DFT results

AuCaTe3Y (No. 63) by HSE06 → theoretical electronic band gap 1.2 eV
Hf3NbRh2 (No. 123) by r2SCAN → theoretical electronic band gap 0.0 eV
HfNbCGe (P-3m1) by LAK → theoretical electronic band gap 0.0 eV
F8InLi2Ni (No. 65), at 6 GPa by PBEsol → theoretical electronic band gap 0.4 eV
LaRuCoB2 (I-4m2) by HSE06 → theoretical electronic band gap 0.0 eV
rock-salt zirconium monosulfide (No. 225) by r2SCAN → theoretical electronic band gap 0.0 eV; vs experiment: band gap = 0 eV (NaCl type, a metal, no gap)
Ag3AlIn2Te6 (No. 5) by HSE06 → theoretical electronic band gap 0.9 eV
Cl6KNaSr2 (No. 146), +2.25% uniaxial strain along [11-20], other dimensions held by MS1 → theoretical electronic band gap 6.1 eV
scandium aluminate perovskite (No. 62) by HSE06 → theoretical electronic band gap 6.6 eV
AsTe2Y3 (No. 12) by r2SCAN+rVV10 → theoretical electronic band gap 0.0 eV
S6UZr2 (No. 162) by r2SCAN+rVV10 → theoretical electronic band gap 0.3 eV
LaN2Ti (No. 123) by HSEsol+SOC → theoretical electronic band gap 0.0 eV
GeMoSi (No. 153), +0.75% biaxial strain in the (0001) plane by HISS → theoretical electronic band gap 0.6 eV
Ba2O5Rh (No. 62) by HSE06 → theoretical electronic band gap 1.6 eV
Ag7CuGa7MnO8S8 (No. 1) by r2SCAN → theoretical electronic band gap 0.1 eV
P2S7Zn2 (No. 5) by HSE06 → theoretical electronic band gap 3.4 eV